Computed values

Crystal & Space group & System & Functional & Remark & (+2/0) defect level above the top of the valence band [eV] & (+2/0) defect level below the bottom of the conduction band [eV] \\
\hline
ordered Mg0.75Hg0.25O & Cmmm, orthorhombic & O-site vacancy (VO), 4h position, fractional coordinates 0.22, 0, 0.5 & r²SCAN with HSE06 band edges & further charges may be stable & 1.18 & 0.97 \\